First-principles data

BaZnO2 (space group P3_221) by r²SCAN+rVV10 -> net magnetization 0.00 μB per atom